* κ-gallia [Pna21], neutral missing O atom (VO), site 4a at 0.02 0.17 0.14, O-rich: r2SCAN meta-GGA formation energy 4.24 eV
* CaCo2SiP [I4mm], neutral Co on the Si site (CoSi), 25-atom cell, from the pure elements: vdW-DF-cx (remark: doubtful: it includes the strain energy of another functional's geometry) formation energy 2.15 eV
* CaLa2Zn [P4/mmm], neutral La on the Ca site (LaCa), 32-atom cell, from the pure elements: AM05 (remark: doubtful: it includes the strain energy of another functional's geometry) formation energy 0.12 eV
* Mg5HfAg4 [P4/mmm], neutral missing Mg atom (VMg) (site 2 of 3), 40-atom cell, from the pure elements: SevenNet-l3i5 (machine-learned potential) formation energy 1.11 eV
* BaPd2Zn3 [P6/mmm], neutral missing Ba atom (VBa), Ba-rich: r²SCAN+rVV10 formation energy 2.49 eV
* K4AgAuP2 [C2/m], neutral missing P atom (VP), 32-atom cell, from the pure elements: r²SCAN+D3(BJ) formation energy 3.25 eV
* Si2GeSn [Pmm2], neutral Sn vacancy, under +1.5% of biaxial strain in the (001) plane ({001} on the underlying tetragonal axes), 32-atom cell, from the pure elements: MACE-MPA-0 (machine-learned potential) formation energy 1.79 eV
* Pd20Te7 [R-3], neutral Te vacancy, site 3a at 0 0 0, Te-rich: r2SCAN meta-GGA formation energy 2.10 eV
* yttrium oxytungstate [P212121], neutral missing O atom (VO), site 4a at 0.24 0.32 0.02, O-rich: r2SCAN meta-GGA formation energy 5.23 eV
* KBa3Nb4O12 [P4/mmm], neutral Nb vacancy, 40-atom cell, from the pure elements: r2SCAN meta-GGA (remark: doubtful) formation energy 3.51 eV
* Pb6Cd2SeTe7 [Pm], neutral Cd on the Pb site (CdPb) (site 6 of 6), 32-atom cell, from the pure elements: DFT (PBEsol) formation energy 0.24 eV
* BaPt4Pd8 [C2/m], neutral Pt on the Pd site (PtPd) (14-fold site), 26-atom cell, from the pure elements: r²SCAN+SOC (remark: doubtful: it includes the strain energy of another functional's geometry) formation energy 0.17 eV